Simulation summary

TiZr3SSe7 (P3m1)
functional: rVV10
volume: 24.8 Å³ per atom

CuInSn2 (R3m)
functional: r²SCAN
volume: 24.3 Å³ per atom

Ag₃BiS₄ (No. 121)
functional: HSE06
volume: 25.3 Å³ per atom

AlRhNiZn (No. 44)
functional: PBEsol
volume: 12.4 Å³ per atom

Sr₂BiTaO₆ (No. 12)
functional: r²SCAN
volume: 14.8 Å³ per atom

Sc2HfTe4 (Cmmm)
functional: HSE06
volume: 27.6 Å³ per atom

PbLuCuS₃ (No. 63)
functional: r²SCAN
volume: 21.0 Å³ per atom

Ba₂AlAsO₆ (No. 225)
functional: r²SCAN
volume: 11.8 Å³ per atom

InAl₂N₃ (No. 156), +2% uniaxial strain parallel to [0001]
functional: PET-OMat-S (machine-learned potential)
volume: 12.5 Å³ per atom

Cs₂USe₃ (No. 12)
functional: r2SCAN+rVV10
volume: 36.1 Å³ per atom

In4N3Sb (Pm)
functional: r2SCAN+SOC
volume: 19.4 Å³ per atom

calcium indium oxide (No. 62)
functional: HSE06
volume: 12.6 Å³ per atom